Calculated properties

Within r2SCAN+rVV10, P4/mmm CoPt(101) on P6322 Ni3N(0001) is found to have a work per unit area to separate the interface into two free surfaces of 4.52 J m-2, a minimum atom–atom distance between film and substrate of 2.52 angstrom and a contact potential of -0.14 eV.